We ran DFT (r2SCAN) on Al₆C₃N₂ [R3̄m] (300 K) and found that its cubic forces at classical thermal displacements percent of harmonic is 13, its four phonon percent of heat carrying phonons scattering is 3 and its tunnelling percent of conductivity is 1.
We ran r²SCAN+rVV10 on I4/mcm SrS2(001) on Fm-3m NaBr(100), fit 2 and found that its work of separation is 0.286 J/m², its shortest distance across is 2.96 Å and its interface dipole is 0.00213 eV.
We ran DFT (r2SCAN) on Ce₅ZrN₆ [C2/m] and found that its theoretical band gap is 0.00 eV.
When mobile holes (h⁺) in CoAsS (cobalt arsenic sulfide) [P2₁3] is calculated with r²SCAN+SOC (remark: The undoped crystal's own electrons and holes change the coefficient by 10 μV/K or more up to 10¹⁸ per cm³ at 900 K, and the second set's often at heavier doping and lower temperature too. Those values hang on the gap, and on giving electrons and holes the same relaxation time. r2SCAN usually makes a gap too narrow. HSE06 gives these bands a gap of 1.72 eV), the Seebeck coefficient at 600 K (doping 1e+18 per cm³) is 711 μV/K, the Seebeck coefficient at 600 K (doping 1e+19 per cm³) is 513 μV/K, the Seebeck coefficient at 600 K (doping 1e+20 per cm³) is 318 μV/K and the Seebeck coefficient at 600 K (doping 1e+21 per cm³) is 141 μV/K.
When TiNb₄Zn [P4/mmm] is calculated with DFT (r2SCAN), the interband ε2 (0.5 eV) is 73, the interband ε2 (0.75 eV) is 71, the interband ε2 (1 eV) is 56, the interband ε2 (1.25 eV) is 45, the interband ε2 (1.5 eV) is 31 and the interband ε2 (2 eV) is 21.
When ordered Tl₃Te₁.₅S₀.₅ [C2/m] is calculated with r²SCAN+rVV10, the permittivity at 633 nm (ε1) is 19 and the permittivity at 633 nm (ε2) is 18.
When Li₄CeP₂ [R3̄m] is calculated with DFT (r2SCAN), the magnetisation is 0.14 T and the spin polarisation at Fermi level is 4 %.
We ran r²SCAN+rVV10 with HSE06 band edges on N on S's site in HgCd2SeS2 [Cmc21] and found that its unpaired electrons (charge +3) is 2, its unpaired electrons (charge +2) is 1, its unpaired electrons (charge +1) is 0.00 and its unpaired electrons (charge -1) is 0.00.
We ran hybrid DFT (HSE06) on Cd₄OS₃ [Pmn2₁] and found that its theoretical least direct gap is 1.77 eV.
We ran r²SCAN+U on Bi₂NiRhO₈ [P2/m] and found that its states at Fermi level with spin-orbit coupling is 0.15 per eV per atom.
When Ca₉O₂F₁₄ [P3̄] (300 K) is calculated with DFT (r2SCAN), the lattice thermal conductivity within one 100 nm grain (a) is 2.3 W/(m K), the lattice thermal conductivity within one 100 nm grain (b) is 2.3 W/(m K) and the lattice thermal conductivity within one 100 nm grain (c) is 2.3 W/(m K).
We ran DFT (r2SCAN) on the (001) facet of Ba₂TaN₃ [C2/c] (top layer N, then Ba) and found that its filled surface states above valence top is 0.33 eV and its tensile surface stress averaged over directions is 1.1 N/m.
When Ca₃Mg₂Ag [P4/mmm] is calculated with PET-OMat-S (machine-learned potential), the shear modulus (Hill average) is 12.35 GPa, the Young's modulus (Hill average) is 32.06 GPa, the elastic constant C11 is 38.29 GPa, the elastic constant C12 is 20.39 GPa, the elastic constant C13 is 23.01 GPa and the elastic constant C33 is 29.76 GPa.
When Pr3Nd2Te6 [C2/m] is calculated with r²SCAN, from the optical spectrum, the plasma energy of the free electrons is 3.69 eV.
We ran HSE06+SOC on mobile holes (h⁺) in Ca₂N₂F [C2/c] and found that its Seebeck coefficient at 600 K (doping 1e+18 per cm³) is 1 μV/K, its Seebeck coefficient at 600 K (doping 1e+19 per cm³) is 1 μV/K, its Seebeck coefficient at 600 K (doping 1e+20 per cm³) is 1 μV/K and its Seebeck coefficient at 600 K (doping 1e+21 per cm³) is 0 μV/K.
We ran BEEF-vdW on FeRu3Co2Ni2 [Fmm2] and found that its net magnetic moment is 0.62 μB per atom.